Computed values

With r2SCAN+rVV10, we obtain for HgCuCsCl$_4$ (P2$_1$/m) an occupation n_3p per Cl atom of 5.6 and a chlorine 3p band centre (filled states only, valence band top at zero) of -2.61 eV.

With r²SCAN, we obtain for Li5Au6Sn (Immm) an occupation n_5d per Au atom of 9.8, an occupied Au 5d band centre relative to E$_F$ of -4.50 eV, an occupation n_5s per Sn atom of 1.6, an occupied Sn 5s band centre relative to E$_F$ of -7.49 eV, an occupation n_5p per Sn atom of 3.2 and an occupied Sn 5p band centre relative to E$_F$ of -3.68 eV.